Computed values

r²SCAN gives MoNiP in P-62m, no. 189 a shear modulus of 101 GPa and a Young's modulus of 267 GPa.

r²SCAN gives LiEu2CuSb2 in Pmmn a shear modulus of 33.7 GPa and a Young's modulus of 80 GPa.

r²SCAN predicts that CaLa2TiO6 in R-3, no. 148 has a shear modulus of 51 GPa and a Young's modulus of 134 GPa.

r2SCAN+rVV10 predicts that Ag2O3 in Fdd2 has a shear modulus of 39.9 GPa and a Young's modulus of 106 GPa.

r2SCAN+rVV10 predicts that LaAgO2 in R-3m has a shear modulus of 22 GPa and a Young's modulus of 61 GPa.

r²SCAN predicts that TiMn in Pm-3m, no. 221 has a shear modulus of 60 GPa and a Young's modulus of 143 GPa.

r²SCAN gives beta-vanadium oxyphosphate a shear modulus of 37.6 GPa and a Young's modulus of 90.5 GPa.

r2SCAN+rVV10 predicts that CsBeVS4 in I-4 has a shear modulus of 13.7 GPa and a Young's modulus of 33.7 GPa.

r²SCAN predicts that YMgAl4 in P6_3mc, no. 186 has a shear modulus of 31 GPa and a Young's modulus of 82 GPa.

r²SCAN predicts that potassium dicyanamide in R3, no. 146 has a shear modulus of 33 GPa and a Young's modulus of 83 GPa.

r²SCAN gives Ca2PbS3 in Immm, no. 71 a shear modulus of 37 GPa and a Young's modulus of 92 GPa.

PBE predicts that B20 RhSn has a shear modulus of 55.2 GPa and a Young's modulus of 146 GPa.

r²SCAN gives LuNi3Zn2 in P6/mmm, no. 191 a shear modulus of 72 GPa and a Young's modulus of 184 GPa.

r²SCAN gives BaPdB2O5 in C2, no. 5 a shear modulus of 21 GPa and a Young's modulus of 55 GPa.

r²SCAN gives EuNiSi in I4_1md, no. 109 a shear modulus of 38 GPa and a Young's modulus of 98 GPa.

r²SCAN gives CoNiB in Fmmm, no. 69 a shear modulus of 125 GPa and a Young's modulus of 324 GPa.

r²SCAN gives LaMn2Ge2 in I4/mmm a shear modulus of 54 GPa and a Young's modulus of 132 GPa.

r²SCAN gives Sc2Ni2Ge in Immm, no. 71 a shear modulus of 44 GPa and a Young's modulus of 118 GPa.

r²SCAN predicts that WRuB2 in Pmc21 has a shear modulus of 120 GPa and a Young's modulus of 322 GPa.

r²SCAN gives RhCuGe in Pnma, no. 62 a shear modulus of 38 GPa and a Young's modulus of 106 GPa.

r²SCAN predicts that A15 Zr3Sn in Pm-3n, no. 223 has a shear modulus of 48 GPa and a Young's modulus of 126 GPa.

r²SCAN gives LiTaN2 in I4_1/amd, no. 141 a shear modulus of 133.7 GPa and a Young's modulus of 331 GPa.

PBE predicts that V3Mo3SnSi in R3, no. 146 has a shear modulus of 108 GPa and a Young's modulus of 276 GPa.

r²SCAN gives Ca2Pt2Hg in C2/c, no. 15 a shear modulus of 26 GPa and a Young's modulus of 69 GPa.

r²SCAN gives matlockite-type strontium fluorobromide in P4/nmm, no. 129 a shear modulus of 23 GPa and a Young's modulus of 58 GPa.

r2SCAN+rVV10 gives Li2BaSnS4 in I-42m a shear modulus of 21.7 GPa and a Young's modulus of 55.7 GPa.

r2SCAN+U predicts that BaLaTi2O6 in Fm-3m, no. 225 has a shear modulus of 98.6 GPa and a Young's modulus of 252 GPa.

r²SCAN predicts that osmium disilicide in C2/m, no. 12 has a shear modulus of 148 GPa and a Young's modulus of 363 GPa.

r²SCAN predicts that Li2MnNi4In3 in R3m, no. 160 has a shear modulus of 49 GPa and a Young's modulus of 126 GPa.

r2SCAN+rVV10 gives rhombohedral silver bismuth selenide in R-3m, no. 166 a shear modulus of 22 GPa and a Young's modulus of 60 GPa.

r²SCAN predicts that CoO2H in Pnnm has a shear modulus of 158 GPa and a Young's modulus of 395 GPa.

r²SCAN gives Nb2FeCoB2 in Pmc21 (no spin) a shear modulus of 149 GPa and a Young's modulus of 380 GPa.